DFT results

In2GaAl2N5 in R3m, rhombohedral by PET-MAD-S 1.6 (machine-learned potential) → volume of the conventional unit cell (hexagonal axes) 378.7 Å³, number of atoms in the cell 30
In4Sb3As in P-43m by DFT-r2SCAN → unit-cell volume 268.1 Å³, number of atoms in the cell 8
CsNaCdTe2 in I-4m2, tetragonal by r²SCAN+rVV10 → unit cell volume (Z = 2) 356.0 Å³
CsBaN3O6 in R3, rhombohedral by PBEsol+D3(BJ) → unit cell volume (hexagonal axes) 593.4 Å³, number of formula units Z 3